Calculated properties

Sr4MgAs8O24I2 [P-3]; r2SCAN+rVV10; magnetic moment: 0.00 μB per atom
Cs2ThIBr5 [I4mm]; r2SCAN+rVV10 shifted to the HSE06 gap; refractive index at long wavelengths: 1.85; electronic permittivity: 3.41; refractive index at 589 nm: 1.89; birefringence at long wavelengths: 0.020; birefringence at 589 nm: 0.026; Abbe number: 26
Al2SeSCl2 [Pm]; PBEsol+D3; electron effective mass: 0.34 electron masses
C16H13Cl2FN2OS [P-1]; r2SCAN+rVV10 shifted to the HSE06 gap; refractive index at long wavelengths: 1.84; electronic permittivity: 3.39; refractive index at 589 nm: 1.93; birefringence at long wavelengths: 0.413; birefringence at 589 nm: 0.552; Abbe number: 9.8
Na6Sn2S7 [C2/c]; r²SCAN; electron mass (at 15° from a): 0.37 m_e; electron mass (along b): 0.39 m_e; electron mass (at 15° from the normal to the ab plane): 0.45 m_e
YAgGe2 [P2_1/m]; r²SCAN; plasma frequency: 2.69 eV; rms Fermi velocity: 5.35 ×10⁵ m/s; resistivity times mean free path: 39.0 ×10⁻¹⁶ Ω m²; lowest plasma frequency: 2.52 eV; highest plasma frequency: 2.84 eV; resistivity times mean free path along best axis: 34.9 ×10⁻¹⁶ Ω m²
CaPdSeO6 [P312], hole-type charge carriers; HSE06 with spin–orbit coupling; Seebeck coefficient at 600 K (doping 1e+18 per cm³): 781 μV/K; Seebeck coefficient at 600 K (doping 1e+19 per cm³): 583 μV/K; Seebeck coefficient at 600 K (doping 1e+20 per cm³): 387 μV/K; Seebeck coefficient at 600 K (doping 1e+21 per cm³): 203 μV/K
RbAg2F7 [C2/c]; r²SCAN; nearest neighbours (Ag–F): 1.90 Å; nearest neighbours (Rb–F): 2.87 Å
TaCo2B [P21/c], neutral B vacancy, B-rich; r²SCAN; unrelaxed formation energy: 2.56 eV; change of net moment: 0.2 μB
AuSc15Ge8Se32 [C2/m]; r2SCAN+rVV10; formation energy: -1.29 eV per atom
V3Mo2Cr4 [P-3m1]; PET-OMat-S (machine-learned potential); shear modulus (Hill average): 77.87 GPa; Young's modulus (Hill average): 209.4 GPa; elastic constant C11: 320.5 GPa; elastic constant C12: 168.2 GPa; elastic constant C13: 183.5 GPa; elastic constant C33: 306.0 GPa
Ga4SnO8 [C2/m]; r²SCAN; bulk modulus: 165 GPa